DFT results

| Formula | Symmetry | Case | Method | Remark | Result | experiment |
|---|---|---|---|---|---|---|
| C18H6Ca3O12 | R-3 | - | r2SCAN+rVV10 | - | basal-plane hole effective mass 48 mₑ; c-axis hole effective mass 48 mₑ | - |
| RaSn3 | P6_3/mmc | - | r²SCAN | - | net magnetization 0.00 μB per atom | - |
| (11-20) MgSc2Au4In surface | R-3m | 7.0 Å film | HSE06 | - | calculated band gap Eg 0.00 eV | - |
| TaCoRhPd | Pmmm | - | r²SCAN | - | 5d-projected local density of states at the Fermi level per eV per tantalum atom 0.34; 3d-projected local density of states at the Fermi level per eV per cobalt atom 0.53; 4d-projected local density of states at the Fermi level per eV per rhodium atom 0.24; 4d-projected local density of states at the Fermi level per eV per palladium atom 0.19 | - |
| Zr6CoRh2 | Amm2 | - | r²SCAN | - | ε2^inter(3 eV) 17; ε2^inter(5 eV) 11 | - |
| NbVMnNi9 | R3m | - | r²SCAN | - | average atomic basin volume of niobium from Bader analysis 12.0 Å3; average atomic basin volume of vanadium from Bader analysis 9.4 Å3; average atomic basin volume of manganese from Bader analysis 10.1 Å3; average atomic basin volume of nickel from Bader analysis 11.7 Å3 | - |
| PbLa2Br8 | C2/m | - | r2SCAN+rVV10 | - | lead electric field gradient (Vzz) 16.8 ×10²¹ V/m²; asymmetry parameter of the electric field gradient at Pb 0.05; lanthanum electric field gradient (Vzz) -6.19 ×10²¹ V/m²; asymmetry parameter of the electric field gradient at La 0.53; absolute value of eQV_zz/h at the lanthanum nucleus 30.8 MHz; highest nuclear quadrupole resonance frequency of lanthanum 6.42 MHz | - |
| EuIr2B2 | Fddd | - | r²SCAN | - | wavelength at the reflectance minimum 590 nm; dip reflectance 38 % | - |
| MgZn7O8 | Cm | N on O's site, site 2a at 0.28 0 0.67 | HSE06 | - | (0/-1) defect level above the top of the valence band 1.51 eV; (0/-1) defect level below the bottom of the conduction band 1.31 eV | - |
| La5Zn4Ga | P4/mmm | - | r²SCAN | - | calculated band gap Eg 0.00 eV | - |
| lanthanum iodide | Cmcm | - | r2SCAN and r2SCAN+rVV10 | - | highest LO frequency of the IR-active modes 160 1/cm | - |
| Li2SiSe3 | Cmc21 | - | derived from diffusion Monte Carlo on cohesion (with LDA's fixed nodes) and from the RPA on formation and cohesion (on r2SCAN's orbitals) | - | RPA underestimation of the cohesive energy 0.23 eV atom⁻¹ | - |
| potassium germanium bromide | P2_1/m | - | r2SCAN+rVV10 shifted to the HSE06 gap | - | long-wavelength refractive index 1.96; optical permittivity ε_opt 3.85; refractive index at 589 nm 2.04; birefringence in the long-wavelength limit 0.123; refractive-index anisotropy at 589 nm 0.156; Abbe's number 17 | - |
| RbCu2(CN)3·H2O | P2_1/c | - | r2SCAN+rVV10 shifted to the HSE06 gap | - | direct absorption edge (α = 1 μm⁻¹) 3.79 eV; calculated offset of the absorption onset above the band gap 0.11 eV; direct absorption edge (α = 10 μm⁻¹) 4.15 eV; α at 589 nm (direct transitions only) 0.00 per μm; photovoltaic efficiency limit of a 0.5 μm film from direct optical transitions 0.3 % | - |
| FrY(BH4)4 | I41/a | - | r²SCAN | - | B–H nearest-neighbor distance 1.20 Å; Y–H nearest-neighbor distance 2.30 Å; Fr–H nearest-neighbor distance 3.19 Å | - |
| bismuth indate | R3c | hole transport | HSE06 + SOC | - | Seebeck coefficient at 300 K and a carrier concentration of 1e+18 cm⁻³ 768 μV K⁻¹; Seebeck coefficient at 300 K and a carrier concentration of 1e+19 cm⁻³ 570 μV K⁻¹; Seebeck coefficient at 300 K and a carrier concentration of 1e+20 cm⁻³ 372 μV K⁻¹; Seebeck coefficient at 300 K and a carrier concentration of 1e+21 cm⁻³ 175 μV K⁻¹ | - |
| Li3Pb2USe6 | C2/m | - | r2SCAN+rVV10 | - | effective hole mass along a direction 8° from the a axis 0.27 mₑ; mh* (∥ b) 0.84 mₑ; valence-band hole effective mass at an angle of 8° to the reciprocal axis c* 1.5 mₑ | - |
| BaZrV2O8 | P-3m1 | - | r²SCAN | - | hull distance 0.0 meV/atom; cohesive energy 6.39 eV atom⁻¹; ρ 3.80 g/cm³ | - |
| ZrTi4MoN6 | P3m1 | - | optB88-vdW | - | density of states within about 0.4 eV of the Fermi energy 0.479 states/eV per atom | - |
| platinum disulfide | R-3m | hydrogen interstitial | r2SCAN+rVV10 with HSE06 band edges | - | (+1/0) defect level above the top of the valence band 1.39 eV; (+1/0) defect level below the bottom of the conduction band 0.69 eV; (0/-1) defect level above the top of the valence band 1.61 eV; (0/-1) defect level below the bottom of the conduction band 0.46 eV | - |
| La5Si4 | P4_12_12 | - | r²SCAN | - | first-neighbor distance r(Si–Si) 2.44 Å; La–Si nearest-neighbor distance 3.05 Å | - |
| uranium diarsenide | Pnma | +3.6% biaxial strain in the (100) plane | HSE06 | - | density of states within about 0.4 eV of the Fermi energy 0.144 states/eV per atom; spin polarization ratio near the Fermi energy 42.77 %; maximum spin magnetic moment on a single atom 1.911 Bohr magnetons | unstrained UAs2 (P4/nmm): ordered moment 1.6 μB (for U, 4.2 K) |
| iron thiogallate | I-4 | - | HSE06 | - | calculated band gap Eg 2.96 eV | - |
| BaSiN2 (010) (Cmce) deposited on AlSb (110) (F-43m) | - | - | r2SCAN+rVV10 | - | work per unit area to separate the interface into two free surfaces 0.40 J/m2; closest atomic contact across the interface 3.60 Å; interface dipole barrier -2.52 eV | - |
| Ge3SeTe2 | I4/mmm | - | r²SCAN | - | formation energy -0.02 eV atom⁻¹ | - |
| Ba2Pd2Al3 | C2/m | neutral barium vacancy defect, Ba-rich | r²SCAN | - | E_f (unrelaxed) 2.02 eV; Δμ_tot 0.0 Bohr magnetons | - |
| In2Sn2Se5 | C2/m | - | r2SCAN+rVV10 | may be too low, without LO-TO splitting | max. phonon frequency 245 1/cm | - |
| Ti5Ta5Nb2 | P-1 | - | r²SCAN | - | elastic tensor component C11 232 GPa; elastic tensor component C12 106 GPa; elastic tensor component C13 114 GPa; elastic tensor component C22 214 GPa; elastic tensor component C23 137 GPa; elastic tensor component C33 215 GPa | - |
| m-hafnium oxide | - | pair made of tungsten substituting for hafnium and a hydrogen interstitial | PBE0 | - | (+3/+2) defect level above the top of the valence band 2.99 eV; (+2/+1) defect level above the top of the valence band 3.64 eV; (+1/0) defect level above the top of the valence band 3.83 eV; (0/-1) defect level above the top of the valence band 5.08 eV | - |
| tantalum pentafluoride | Pnma | - | HSE06 | - | calculated band gap Eg 8.05 eV | - |
| BaCF | C2/m | +1.2% biaxial strain in the (001) plane | r²SCAN | without LO-TO splitting | highest phonon wavenumber at q = 0 (without LO–TO splitting) 1904 1/cm | - |
| Ca2BiNbO6 | C2/m | -2% uniaxial strain along [010] | mBEEF | - | conduction-band effective mass 0.48 mₑ | - |